Calculated properties

Calculations on the (211) surface of Lu2Mn2O7 [Fd-3m] with DFT (r2SCAN) yield an anion-site hydrogen adsorption energy ΔE_ads of -2.45 eV. Calculations on Sc4Sb3P [Cmmm] with hybrid DFT (HSE06) yield a theoretical energy gap of 0.00 eV. With PBEsol+DMFT at 600 K with a fixed double counting, we obtain for V3Te [#223] a relative DMFT spectral weight of the magnetic ions at the poorer gap edge (taken as 0 for no gap or a gap set by a wide band) of 0.00 %. With PET-OMat-S (machine-learned potential), we obtain for Pb3Zn2Te5 [#8] (remark: doubtful: it relaxed to a cell whose proportions differ from the given one's by over 8%) a bulk elastic modulus of 22 GPa. With DFT (r2SCAN), we obtain for the (100) surface of SnNbO3F [Cc] a surface formation energy of 0.53 J/m^2. Calculations on Pb4Te2SeS [#10] with r2SCAN+rVV10 yield a hole effective mass along [101] of 0.14 m₀, a mh* along b of 0.15 m₀ and a hole effective mass along [10−1] of 0.19 m₀. With r2SCAN+rVV10, we obtain for CuAl(11-2) (C2/m) deposited on LaAsTe(101) (Pnma) a smallest cross-interface atomic separation of 2.44 Å. Calculations on Li4Ga [#166] with DFT (r2SCAN) yield an EFG tensor eigenvalue Vzz for Ga of -2.80 ×10²¹ V/m², an EFG asymmetry parameter η at the Ga site of 0.01, an absolute value of the nuclear quadrupole coupling constant of gallium of 11.6 MHz and a max. NQR freq. (Ga) of 5.79 MHz.